trigonal Ag3Te2 (P-3m1, #164) was studied in DFT (LDA), where its formation energy equals 0.10 eV/atom.

AlSb (Pa-3) was studied in DFT-HSE06, where its calculated least direct gap equals 0.50 eV. In experiments on AlSb (F-43m), the smallest direct gap is 2.22 eV (300 K).

orthorhombic FFeO (Pnma, #62) was studied in r2SCAN+U, where its formation energy equals -2.10 eV/atom.

Within PET-MAD-S 1.6 (machine-learned potential), orthorhombic Ge4Si2W3 (C222, #21) is found to have a shear modulus (Hill average) of 131.5 GPa, a Young's modulus (Hill average) of 319.6 GPa, a Poisson's ratio (Hill average) of 0.215, a longitudinal speed of sound in a polycrystal of 5.604 km/s, a transverse speed of sound in a polycrystal of 3.375 km/s and an elastic Debye temperature of 457.2 K.

tetragonal AgPS3 (P4_2/mnm, #136) was studied in r2SCAN+rVV10 shifted to the HSE06 gap, where its calculated onset above band gap equals 0.52 eV, its onset of direct absorption at 10 per μm equals 3.51 eV, its direct absorption at 589 nm equals 0.00 per μm and its efficiency of an ideal solar cell 0.5 μm thick by direct absorption equals 4.1 %.

tetragonal GeSiTi2V2 (P4mm, #99) was studied in DFT (LDA), where its volume equals 14.0 Å³/atom.

tetragonal GeRb2Se4Zn (I-42m, #121) (T/K = 300) was studied in r2SCAN+rVV10, where its lattice thermal conductivity within one 100 nm grain (a) equals 0.91 W/(m K), its lattice thermal conductivity within one 100 nm grain (b) equals 0.91 W/(m K) and its lattice thermal conductivity within one 100 nm grain (c) equals 2.8 W/(m K).

Within DFT-r2SCAN, hexagonal LuN4Sc3 (P-6m2, #187) is found to have a hole mass (harmonic mean over directions) of 0.356 m_e.

Neutral Ru on the Sc site (site 3 of 3) in orthorhombic Ru6Sc5Ti (Cmmm, #65) (36-atom simulation cell) was studied in DFT-r2SCAN, where its density of states within about 0.4 eV of the Fermi level equals 0.667 states/eV per atom.

Within DFT-r2SCAN, orthorhombic HfNiPdPt (Pmmm, #47) is found to have a density of 15.00 g/cm³, a mean distance to the nearest neighbour of 2.755 Å, a lattice constant a of 3.884 Å, a lattice constant b of 3.909 Å, a lattice constant c of 3.927 Å and a mean distance from the Ni site to its 12 nearest neighbours of 2.763 Å.

tetragonal Ga2IrLi2Nb2Os (P-4m2, #115) was studied in DFT-r2SCAN, where its states at the Fermi level per eV per atom of its element (Nb 4d) equals 0.87, its states at the Fermi level per eV per atom of its element (Os 5d) equals 0.86, its states at the Fermi level per eV per atom of its element (Ir 5d) equals 0.42, its states at the Fermi level per eV per atom of its element (Ga 4s) equals 0.008 and its states at the Fermi level per eV per atom of its element (Ga 4p) equals 0.57.

A neutral Nb vacancy in a sheet of Br8Nb3 (33-atom simulation cell) was studied in DFT-PBEsol (remark: doubtful), where its work function equals 4.56 eV.

Ba2Pt6AlGe (C2/m) was studied in DFT-r2SCAN, where its permittivity at 633 nm (ε1) equals 4.5 and its permittivity at 633 nm (ε2) equals 20.

Within DFT-r2SCAN, monoclinic Au2Sn2Sr (P2_1/m, #11) is found to have a shear modulus of 15.9 GPa, a Young's modulus of 44.4 GPa, a Poisson ratio of 0.39, a density of 9.48 g/cm³, a hydrostatic bulk modulus of 68.3 GPa and a universal anisotropy index of 1.0.

Within DFT-r2SCAN, CuNiSe2 (Pc) is found to have a formation energy of -0.21 eV/atom.

Within DFT-r2SCAN, hexagonal LaPd2Zn3 (P6/mmm, #191) is found to have a field gradient Vzz (La) of 16.7 ×10²¹ V/m², a field gradient's asymmetry (La) of 0.00, a quadrupole coupling size (La) of 83.0 MHz, a highest NQR line (La) of 17.8 MHz, a field gradient Vzz (Zn) of 5.59 ×10²¹ V/m² and a field gradient's asymmetry (Zn) of 0.78.

trigonal Ba3O9TaTi2 (P-3m1, #164) was studied in r2SCAN+U, where its density equals 6.98 g/cm³.

Within DFT-r2SCAN, hexagonal CaHg2 (P6/mmm, #191) is found to have an electrons per atom (filled shells, Hg 5d) of 10 and a band centre from the Fermi level (filled shells, Hg 5d) of -7.63 eV.

Within r2SCAN+U, orthorhombic MnO4V (Cmcm, #63) is found to have a net magnetic moment of 0.00 μB/atom.

Within HSE06 + SOC, holes in Ba3SrMg4F16 (Cm) (remark: The holes are so heavy that they may hop rather than move in bands, which the calculation assumes) is found to have a Seebeck coefficient at 900 K (doping 1e+18 per cm³) of 846 μV/K, a Seebeck coefficient at 900 K (doping 1e+19 per cm³) of 648 μV/K, a Seebeck coefficient at 900 K (doping 1e+20 per cm³) of 450 μV/K and a Seebeck coefficient at 900 K (doping 1e+21 per cm³) of 255 μV/K.

Sc3Te4 (Cmmm) was studied in r2SCAN+rVV10, where its mean Bader charge (Sc) equals 1.63 e and its mean Bader charge (Te) equals -1.23 e.

tetragonal Re3Si5Y2 (P4/mnc, #128) was studied in DFT-r2SCAN, where its formation energy equals -0.63 eV/atom.

Within DFT-r2SCAN, RuGa (C2/m) is found to have a width of hyperbolic range of 0.00 eV and a mean interband ε2 from 800 to 2500 nm of 42.

Within r2SCAN+rVV10, monoclinic FOSb (P2_1/m, #11) is found to have a formation energy of -1.92 eV/atom.

Within r2SCAN+rVV10, SrMg5Br12 (C2/m) is found to have an electron mass within layers of 0.29 m_e, an electron density of states mass of 0.31 m_e, an effective density of conduction states at 300 K of 4.4e+18 per cm³, a distance to the next conduction band of 0.97 eV, a hole mass of 1.3 m_e and a hole mass within layers of 4.0 m_e.

orthorhombic Cr2O4Si (Fddd, #70) was studied in BEEF-vdW (remark: in its own antiferromagnetic order), where its net magnetic moment equals 0.00 μB/atom.

Within DFT-r2SCAN, rhombohedral Al3Ga4N7 (R3m, #160) is found to have a calculated band gap of 2.29 eV.

triclinic BMnO3 (P-1, #2) was studied in r2SCAN+U, where its mean Bader basin volume (Mn) equals 8.0 Å³, its mean Bader basin volume (B) equals 1.5 Å³ and its mean Bader basin volume (O) equals 12.1 Å³.

A S-on-O substitution in monoclinic C15H10CdO6 (P2/c, #13) (Wyckoff site 4g, x = 0.15, y = 0.13, z = 0.43) was studied in r2SCAN+rVV10 with HSE06 band edges, where its transition level above valence band (+1/0) equals 0.63 eV and its transition level below conduction band (+1/0) equals 2.68 eV.

tetragonal Cu2GaS4Tl (I-42m, #121) was studied in MVS, where its mean electron effective mass equals 0.10 m_e.

a cubic CaSnSr(110) slab (F-43m, #216) (13.6 Å thin film) was studied in DFT-PBEsol, where its surface electron affinity equals 2.97 eV.

monoclinic C3Ge3Ta2V4 (C2/c, #15) was studied in DFT-r2SCAN, where its mean Bader basin volume (Ta) equals 12.7 Å³, its mean Bader basin volume (V) equals 9.1 Å³, its mean Bader basin volume (Ge) equals 18.6 Å³ and its mean Bader basin volume (C) equals 11.0 Å³.